HfH2Se2 in P-1, neutral Se vacancy, 35-atom cell; r2SCAN meta-GGA; mean outward shift of the defect site's first shell of neighbours 0.380 Å; largest shift of a host atom 0.395 Å
NbAgIn2 in P4/mmm, neutral Ag vacancy, 32-atom cell; r2SCAN meta-GGA; mean outward shift of the defect site's first shell of neighbours -0.033 Å; largest shift of a host atom 0.074 Å